Calculated properties

formula	symmetry	theory	result	experiment
Sn3AsS2	I4/mmm	r2SCAN meta-GGA	ΔE_hull 85 meV atom⁻¹; cohesive energy per atom 3.36 eV per atom; total density of states (TDOS) at E_F 0.17 per eV per atom; bare Sommerfeld coefficient 2.46 mJ/(mol K²); density 5.62 g/cc; formation energy with SOC -0.256 eV per atom	-
rhombohedral Ni4ScTi3	R-3m	r2SCAN meta-GGA	ΔE_hull 51 meV atom⁻¹; cohesive energy per atom 4.96 eV per atom; total density of states (TDOS) at E_F 0.70 per eV per atom; bare Sommerfeld coefficient 13.28 mJ/(mol K²); density 6.22 g/cc	-
tetragonal AuGe4La2Ni3	P-4m2	r2SCAN meta-GGA	ΔE_hull 20 meV atom⁻¹; cohesive energy per atom 4.77 eV per atom; total density of states (TDOS) at E_F 0.51 per eV per atom; bare Sommerfeld coefficient 12.0 mJ/(mol K²); density 8.72 g/cc; formation energy with SOC -0.700 eV per atom	-
orthorhombic CuNb12Sn3	Pmmm	r2SCAN meta-GGA	ΔE_hull 45 meV atom⁻¹; cohesive energy per atom 5.81 eV per atom; total density of states (TDOS) at E_F 1.23 per eV per atom; bare Sommerfeld coefficient 46.2 mJ/(mol K²); density 8.77 g/cc; formation energy with SOC -0.127 eV per atom	-
hexagonal AgMgPd	P6_3/mmc	r2SCAN meta-GGA	ΔE_hull 81 meV atom⁻¹; cohesive energy per atom 3.29 eV per atom; total density of states (TDOS) at E_F 0.31 per eV per atom; bare Sommerfeld coefficient 2.16 mJ/(mol K²); density 8.03 g/cc	-
cubic Ga3RuY	Pm-3m	r2SCAN meta-GGA	ΔE_hull 12 meV atom⁻¹; cohesive energy per atom 4.42 eV per atom; total density of states (TDOS) at E_F 0.33 per eV per atom; bare Sommerfeld coefficient 3.95 mJ/(mol K²); density 7.63 g/cc	-
tetragonal Mg2NbNi9	P4/mmm	r2SCAN meta-GGA	ΔE_hull 39 meV atom⁻¹; cohesive energy per atom 4.45 eV per atom; total density of states (TDOS) at E_F 0.46 per eV per atom; bare Sommerfeld coefficient 13.1 mJ/(mol K²); density 7.84 g/cc	-
cubic perovskite BaFeO3	-	r²SCAN+U	ΔE_hull 48 meV atom⁻¹; total density of states (TDOS) at E_F 0.17 per eV per atom; bare Sommerfeld coefficient 2.05 mJ/(mol K²); density 6.44 g/cc	BaFeO3 (perovskite type): density = 6.303 g/cm³ (X-ray cell volume)